Simulation summary

orthorhombic Ca2Co2SiN (Immm), (010) biaxial strain, ε = -0.5% by PBEsol+DMFT -> electronic heat capacity coefficient 11.220 mJ/(mol K²)
Y5Sc4 (Fmmm) by r²SCAN -> energy above the convex hull 95 meV atom⁻¹, crystal binding energy relative to isolated atoms 3.98 eV per atom, DOS at the Fermi level 1.00 per eV per atom, Sommerfeld constant without mass enhancement 21.24 mJ/(mol K²), crystallographic density D_x 3.87 g/cm³
AuSn:Pd (5 Pd_Au per 10 Au sites) by r²SCAN -> relative volume of formation -2.73 %, formation energy -0.394 eV/atom, energy above the convex hull of competing phases -0.0097 eV/atom
tetragonal TaCoAg2Al4 (P4/mmm) by PBEsol+DMFT -> electronic heat capacity coefficient 30.584 mJ/(mol K²)